| crystal | space group | functional | number of 6p electrons per bismuth atom in filled states | Bi 6p-band center vs. EF (occupied states) [eV] |
|---|---|---|---|---|
| tetragonal Bi₄Au₂Ba | P4₂/mnm | r2SCAN+rVV10 | 3.4 | -3.00 |